{"compound": "SrCaCrF7", "space_group": "Pnma", "system": "at 300 K", "method": "r2SCAN+U", "lattice thermal conductivity (k_L) [W m⁻¹ K⁻¹]": 1.4, "κ_L (isotopically pure) [W m⁻¹ K⁻¹]": 1.4, "lattice thermal conductivity κ_L for 100 nm grains [W m⁻¹ K⁻¹]": 1.3, "lattice component of thermal diffusivity [mm²/s]": 0.56, "isochoric heat capacity per unit volume [MJ/(m³ K)]": 2.47, "specific-heat-weighted anharmonic phonon linewidth in percent of frequency": 4.9}
{"compound": "SmCuS2", "space_group": "P2_1/c", "system": "at 300 K", "method": "DFT-r2SCAN", "lattice thermal conductivity (k_L) [W m⁻¹ K⁻¹]": 1.8, "κ_L (isotopically pure) [W m⁻¹ K⁻¹]": 1.8, "lattice thermal conductivity κ_L for 100 nm grains [W m⁻¹ K⁻¹]": 1.3, "lattice component of thermal diffusivity [mm²/s]": 0.88, "isochoric heat capacity per unit volume [MJ/(m³ K)]": 1.99, "specific-heat-weighted anharmonic phonon linewidth in percent of frequency": 4.6}